DFT results

r²SCAN predicts that TiVMoRuN₂ (space group No. 5) has a V/N of 11.3 Å³ per atom.

MACE-MPA-0 (machine-learned potential) gives Fe₃AlN₄ (space group No. 160) a V/N of 10.1 Å³ per atom.